Computed values

| Compound | Space group | measured | Method | Theoretical energy gap [eV] |
|---|---|---|---|---|
| 1T-NbS2 | P-3m1 | NbS2 (2H, P63/mmc): band gap = 0 eV (a metal, no gap) | r²SCAN | 0.00 |
| K2PdH4 | I4/mmm | - | HSE | 3.93 |